Crystal	Space group	Functional	Magnetic moment [μB/formula unit]
MgZn2-type UNi2	-	PBE	1.5
Ta2Co intermetallic	I4/mcm, no. 140	r²SCAN	0.00
Al15Si8BiSe8	C2	r2SCANh	0.00
NaCr2O5 (sodium chromium oxide)	C2/c, no. 15	r²SCAN	3.00